First-principles data

| formula | symmetry | functional | elastic constant (C45) [GPa] | elastic constant (C46) [GPa] | elastic constant (C56) [GPa] |
|---|---|---|---|---|---|
| triclinic Fe3Cr12S20 | P-1 | r2SCAN meta-GGA | 4.3 | 2.4 | -1.0 |